Simulation summary

formula  symmetry  theory  result
orthorhombic Ge₂SnSiO₈  Pmmm  SevenNet-0 (machine-learned potential)  cell volume V 120.8 Å³; number of formula units Z 1
cubic Hg₂CsF₆  Fm3̄m  r2SCAN  cell volume V 695.9 Å³; number of atoms in the cell 36
monoclinic Ag₃CuPt₆Ti₂  Cm  HSE06  cell volume V 367.7 Å³; number of atoms in the cell 24
orthorhombic TiZrPb₂O₆  Pmm2  MACE-MPA-0+D3(BJ) (machine-learned potential)  cell volume V 140.2 Å³; number of atoms in the cell 10